| Formula | Space group | Method | Remark | Result |
|---|---|---|---|---|
| GeSiCSn | P3m1 | MACE-MPA-0 (machine-learned potential) | - | unit cell volume (Z = 1) 74.78 Å³; volume per atom 18.70 Å³ |
| Co5Ge | Amm2 | HSE06 | doubtful: this method may have relaxed the cell to another structure than the given one | unit cell volume (12 atoms) 146.4 Å³ |
| YIr2B2 | Fddd | PBEsol | - | unit cell volume (Z = 8) 573.8 Å³ |
| ferric selenite (Fe2(SeO3)3) | P63/m | revPBE+D3 | D3 may have made this false | unit cell volume 396.5 Å³; number of atoms in the cell 28 |